{"compound": "triclinic C₁₂H₁₅ClO₃", "space_group": "#2", "method": "r²SCAN+rVV10 shifted to the HSE06 gap", "refractive index at 589 nm (at 34° from c)": 1.59, "refractive index at 589 nm (at 27° from b)": 1.80, "refractive index at 589 nm (at 52° from a)": 1.98}
{"compound": "orthorhombic RbMg₃CdSb₃", "space_group": "#25", "method": "r²SCAN+rVV10 shifted to the HSE06 gap", "refractive index at 589 nm (along a)": 3.81, "refractive index at 589 nm (along b)": 3.67, "refractive index at 589 nm (along c)": 4.14}
{"compound": "RbTiCl5", "space_group": "Imm2", "method": "r²SCAN+rVV10 shifted to the HSE06 gap", "refractive index at 589 nm (along a)": 1.82, "refractive index at 589 nm (along b)": 1.74, "refractive index at 589 nm (along c)": 1.74}
{"compound": "monoclinic LiBa₂B₅O₁₀", "space_group": "#11", "method": "r²SCAN shifted to the HSE06 gap", "refractive index at 589 nm (at 32° from c)": 1.65, "refractive index at 589 nm (along b)": 1.67, "refractive index at 589 nm (at 47° from a)": 1.68}
{"compound": "orthorhombic RbTlPdBr₄", "space_group": "#47", "method": "r²SCAN+rVV10 shifted to the HSE06 gap", "refractive index at 589 nm (along a)": 1.85, "refractive index at 589 nm (along b)": 2.16, "refractive index at 589 nm (along c)": 2.12}
{"compound": "monoclinic Mn₂P₂S₇", "space_group": "#5", "method": "r²SCAN shifted to the HSE06 gap", "refractive index at 589 nm (at 37° from a)": 2.39, "refractive index at 589 nm (along b)": 2.40, "refractive index at 589 nm (at 20° from c)": 2.45}
{"compound": "tetragonal YbAgF₄", "space_group": "#140", "method": "r²SCAN shifted to the HSE06 gap", "refractive index at 589 nm (across c)": 1.66, "refractive index at 589 nm (along c)": 1.78}
{"compound": "orthorhombic Na₂H₂P₂O₇", "space_group": "#70", "experiment": "Na2H2P2O7 (monoclinic): refractive index = 1.51 (single listed value); Na2H2P2O7 (phase not stated): refractive index = 1.51 (at 589 nm, anisotropic crystal)", "method": "r²SCAN shifted to the HSE06 gap", "refractive index at 589 nm (along a)": 1.53, "refractive index at 589 nm (along b)": 1.54, "refractive index at 589 nm (along c)": 1.56}
{"compound": "monoclinic Rb₂BiNpSe₄", "space_group": "#10", "method": "r²SCAN+rVV10 shifted to the HSE06 gap", "refractive index at 589 nm (perpendicular to the ab plane)": 2.51, "refractive index at 589 nm (along a)": 2.80, "refractive index at 589 nm (along b)": 2.91}
{"compound": "LiY3GeS7", "space_group": "P63", "method": "r²SCAN shifted to the HSE06 gap", "refractive index at 589 nm (across c)": 2.65, "refractive index at 589 nm (along c)": 2.69}
{"compound": "rhombohedral RaThSb₂", "space_group": "#166", "method": "r²SCAN shifted to the HSE06 gap + SOC", "refractive index at 589 nm (across c)": 3.50, "refractive index at 589 nm (along c)": 3.23}
{"compound": "RbNpO4", "space_group": "P21/c", "method": "r²SCAN shifted to the HSE06 gap", "refractive index at 589 nm (at 30° from a)": 2.00, "refractive index at 589 nm (along b)": 2.01, "refractive index at 589 nm (at 32° from c)": 2.10}
{"compound": "rhombohedral K₂Ni₃PdF₁₂", "space_group": "#166", "method": "r²SCAN+U shifted to the HSE06 gap", "refractive index at 589 nm (across c)": 1.82, "refractive index at 589 nm (along c)": 1.97}
{"compound": "orthorhombic MgIn₂Br₃Cl", "space_group": "#71", "method": "r²SCAN+rVV10 shifted to the HSE06 gap", "refractive index at 589 nm (along a)": 2.26, "refractive index at 589 nm (along b)": 2.22, "refractive index at 589 nm (along c)": 2.26}
{"compound": "triclinic C₁₇H₁₃FO₂", "space_group": "#2", "method": "r²SCAN+rVV10 shifted to the HSE06 gap", "refractive index at 589 nm (at 52° from b)": 1.63, "refractive index at 589 nm (at 37° from a)": 2.06, "refractive index at 589 nm (at 40° from b)": 2.12}
{"compound": "orthorhombic CaZnO₂", "space_group": "#62", "method": "r²SCAN shifted to the HSE06 gap", "refractive index at 589 nm (along a)": 1.97, "refractive index at 589 nm (along b)": 1.96, "refractive index at 589 nm (along c)": 1.98}
{"compound": "KBeCrO3", "space_group": "P21/m", "method": "r²SCAN+U shifted to the HSE06 gap", "refractive index at 589 nm (at 25° from c)": 1.72, "refractive index at 589 nm (at 47° from a)": 1.85, "refractive index at 589 nm (along b)": 1.86}
{"compound": "hexagonal Tl₃AsO₄ (thallium(I) arsenate)", "space_group": "#173", "method": "r²SCAN shifted to the HSE06 gap", "refractive index at 589 nm (across c)": 2.16, "refractive index at 589 nm (along c)": 2.20}
{"compound": "triclinic CrTi(PO₄)₃", "space_group": "#1", "method": "r²SCAN+U shifted to the HSE06 gap", "refractive index at 589 nm (at 31° from c)": 1.42, "refractive index at 589 nm (at 59° from b)": 1.38, "refractive index at 589 nm (at 59° from c)": 1.45}
{"compound": "triclinic PbCuF₆", "space_group": "#2", "method": "r²SCAN shifted to the HSE06 gap", "refractive index at 589 nm (at 11° from a)": 1.68, "refractive index at 589 nm (at 15° from c)": 1.70, "refractive index at 589 nm (at 48° from b)": 2.06}
{"compound": "MgGa2H2F6", "space_group": "P-3m1", "method": "r²SCAN+rVV10 shifted to the HSE06 gap", "refractive index at 589 nm (across c)": 1.42, "refractive index at 589 nm (along c)": 1.44}
{"compound": "C13H10Cl2O3", "space_group": "P-1", "method": "r²SCAN+rVV10 shifted to the HSE06 gap", "refractive index at 589 nm (at 38° from b)": 1.57, "refractive index at 589 nm (at 26° from a)": 1.95, "refractive index at 589 nm (at 19° from c)": 2.03}
{"compound": "monoclinic CuTe₂Br", "space_group": "#14", "method": "r²SCAN+rVV10 shifted to the HSE06 gap", "refractive index at 589 nm (nearly perpendicular to the ab plane)": 3.51, "refractive index at 589 nm (along b)": 3.69, "refractive index at 589 nm (at 3° from a)": 3.88}
{"compound": "monoclinic C₁₈H₁₅N₃O", "space_group": "#4", "method": "r²SCAN+rVV10 shifted to the HSE06 gap", "refractive index at 589 nm (at 45° from a)": 1.68, "refractive index at 589 nm (along b)": 1.85, "refractive index at 589 nm (at 31° from c)": 2.23}
{"compound": "CsNaIn2I4", "space_group": "P2/m", "method": "r²SCAN+rVV10 shifted to the HSE06 gap", "refractive index at 589 nm (along a)": 2.23, "refractive index at 589 nm (along b)": 2.23, "refractive index at 589 nm (perpendicular to the ab plane)": 2.25}
{"compound": "monoclinic silicon arsenide", "method": "r²SCAN+rVV10 shifted to the HSE06 gap", "refractive index at 589 nm (at 35° from c)": 3.53, "refractive index at 589 nm (at 52° from a)": 3.59, "refractive index at 589 nm (along b)": 3.67}
{"compound": "triclinic V₉O₁₇", "space_group": "#1", "method": "r²SCAN+U shifted to the HSE06 gap", "refractive index at 589 nm (at 21° from b)": 2.34, "refractive index at 589 nm (at 40° from a)": 2.49, "refractive index at 589 nm (at 52° from c)": 2.77}
{"compound": "rhombohedral Li₃YSe₃", "space_group": "#148", "method": "r²SCAN shifted to the HSE06 gap", "refractive index at 589 nm (across c)": 2.33, "refractive index at 589 nm (along c)": 2.36}
{"compound": "trigonal RaV₂F₆", "space_group": "#162", "method": "r²SCAN+U shifted to the HSE06 gap", "refractive index at 589 nm (across c)": 1.52, "refractive index at 589 nm (along c)": 1.51}
{"compound": "trigonal LiCdScBr₆", "space_group": "#163", "method": "r²SCAN+rVV10 shifted to the HSE06 gap", "refractive index at 589 nm (across c)": 2.05, "refractive index at 589 nm (along c)": 2.03}
{"compound": "xanthiosite (nickel(II) arsenate)", "method": "r²SCAN+U shifted to the HSE06 gap", "refractive index at 589 nm (at 32° from a)": 1.91, "refractive index at 589 nm (at 29° from c)": 1.96, "refractive index at 589 nm (along b)": 1.97}
{"compound": "triclinic Tl₂HAsO₄", "space_group": "#1", "method": "r²SCAN shifted to the HSE06 gap", "refractive index at 589 nm (at 33° from a)": 1.96, "refractive index at 589 nm (at 45° from b)": 2.04, "refractive index at 589 nm (at 35° from c)": 2.10}